Q: What does r2SCAN give for indium trichloride in Cmcm, no. 63?
A: The cell volume V is 1425 Å³ and the number of formula units Z is 12.

Q: What does r2SCAN+rVV10 give for Mg(ClO3)2·2H2O in P2_1/c, no. 14?
A: The volume of the conventional unit cell is 321.6 Å³ and the number of atoms in the cell is 30.

Q: What does PBEsol give for copper manganese nitride (Cu2MnN2) in P-3m1, no. 164?
A: The volume of the conventional unit cell (5 atoms) is 47.02 Å³.

Task: estimate the GFN1-xTB (tight binding) result for Sn3Ge5 in P3m1.
Answer: volume of the unit cell 220.4 Å³ and number of atoms in the cell 8

Task: estimate the PET-OMAD-S (machine-learned potential) result for copper(I) gallium oxide in R3m, no. 160.
Answer: volume of the conventional unit cell (hexagonal axes) 142.2 Å³ and number of formula units Z 3

Task: estimate the PET-OMAD-S (machine-learned potential) result for AgSrSCl in P4/nmm, no. 129.
Answer: unit cell volume (Z = 2) 175.3 Å³ and volume per atom 21.91 Å³

Task: estimate the r2SCAN result for V3Cr5Ag2 intermetallic in P4/nmm, no. 129.
Answer: unit cell volume (40 atoms) 561.2 Å³

Q: What does PBE give for Ta2Ir in I4/mcm?
A: The unit cell volume (12 atoms) is 211.3 Å³.